formula	space group	system	functional	net moment change per monovacancy (ΔM$_{vac}$) [μ_B]
tetragonal Zn$_4$WN$_4$Te	I-4	neutral Zn vacancy (V$_{\mathrm{Zn}}$)	r²SCAN	0.00